DFT results

According to r²SCAN+rVV10, Pu3Br3Cl5 (#189) has a Pu–Cl nearest-neighbor distance of 2.79 Å and a Pu–Br nearest-neighbor distance of 2.87 Å.

According to r2SCAN, Ag2Ca3Sr2 (#12) has a Ca–Ag nearest-neighbor distance of 3.13 Å and a Sr–Ag nearest-neighbor distance of 3.33 Å.

At the r2SCAN level, Pt3Rh4Ni2 (#12) shows a Ni–Pt nearest-neighbor distance of 2.61 Å, a Ni–Rh nearest-neighbor distance of 2.66 Å, a Rh–Pt nearest-neighbor distance of 2.67 Å and a Rh–Rh nearest-neighbor distance of 2.67 Å.

According to r2SCAN, SrFeN2 (P-1) has a Fe–N nearest-neighbor distance of 1.74 Å and a Sr–N nearest-neighbor distance of 2.51 Å.

At the r2SCAN level, OsLi7O6 (#1) shows a Li–O nearest-neighbor distance of 1.83 Å and an Os–O nearest-neighbor distance of 1.96 Å.

At the r²SCAN+rVV10 level, SeBr3Cl (#31) shows a Se–Cl nearest-neighbor distance of 2.21 Å, a Se–Br nearest-neighbor distance of 2.40 Å and a Br–Br nearest-neighbor distance of 2.86 Å.

At the r²SCAN+rVV10 level, C16H15N3 (#2) shows a C–H nearest-neighbor distance of 1.08 Å, a C–N nearest-neighbor distance of 1.32 Å, a N–N nearest-neighbor distance of 1.35 Å and a C–C nearest-neighbor distance of 1.39 Å.

At the r²SCAN+U level, Ti2OF5 (P3221) shows a Ti–O nearest-neighbor distance of 1.79 Å and a Ti–F nearest-neighbor distance of 1.91 Å.